Values from experiment

| formula | cell volume, measured |
|---|---|
| Zn2TiO4 (face-centered cubic, Fd-3m, Z = 8, X-ray diffraction) | 605.5 Å³, or 10.81 Å³ per atom |